{"formula": "Sc4MgRu2Ga", "sg": "R-3m", "xc": "DFT (r2SCAN)", "free-carrier plasma energy without interband screening [eV]": 2.96, "minimum Drude plasma frequency over polarization directions [eV]": 2.79, "energy of the lowest plasmon mode [eV]": 14.29, "solar energy absorption of an opaque layer [%]": 47, "VLT (10 nm film) [%]": 22, "hyperbolic bandwidth [eV]": 0.00}
{"formula": "Sc4Ag3In", "sg": "R-3m", "xc": "DFT (r2SCAN)", "free-carrier plasma energy without interband screening [eV]": 4.45, "minimum Drude plasma frequency over polarization directions [eV]": 4.32, "solar energy absorption of an opaque layer [%]": 48, "VLT (10 nm film) [%]": 36, "average interband dielectric loss factor ε″ over the 800–2500 nm band": 12}